Calculated properties

Compound  Space group  Case  Theory  Result
L1₂-ordered Pd3Ag  -  -  PBEsol+DMFT  largest lasting moment of a d shell in the paramagnet 0.095 μB; largest instantaneous moment of a d shell 0.681 μB; mass enhancement of the quasiparticles 1.195
Sr2Ca2Mg2AsP3  Cm  +0.75% shear strain between [001] and [010]  r2SCAN  energy relative to the unstrained cell 0.179 meV/atom; shear stress 0.302 GPa
Ta2OsB2  P4/mnc  -  r2SCAN  mean Bader basin volume (Ta) 11.7 Å³; mean Bader basin volume (Os) 17.1 Å³; mean Bader basin volume (B) 9.4 Å³
ZrNi2Si2  I4/mmm  Ni–Si exchange defect, charge: 0  r2SCAN  energy to exchange two nearby atoms 2.13 eV
CuAu-ordered GaAlN2  P-4m2  interstitial H  DD-RSH-CAM  transition level above valence band (+1/-1) 3.46 eV; transition level below conduction band (+1/-1) 1.34 eV
Ca2Au3Bi  P6/mmm  -  r2SCAN  states at the Fermi level per eV per atom of its element (Ca 3d) 0.44; states at the Fermi level per eV per atom of its element (Au 5d) 0.073; states at the Fermi level per eV per atom of its element (Bi 6s) 0.024; states at the Fermi level per eV per atom of its element (Bi 6p) 0.66
LaGaGe2  P-3m1  -  r2SCAN  electrons per atom (filled shells, La 5d) 2.1; band centre from the Fermi level (filled shells, La 5d) -2.56 eV; electrons per atom (filled shells, La 4f) 0.2; band centre from the Fermi level (filled shells, La 4f) -1.52 eV; electrons per atom (filled shells, Ga 4s) 1.1; band centre from the Fermi level (filled shells, Ga 4s) -6.76 eV
MgMn5O8  I-4m2  at 600 K  r2SCAN+U  frequency below which heat is carried (50%) 77 cm-1; frequency below which heat is carried (90%) 299 cm-1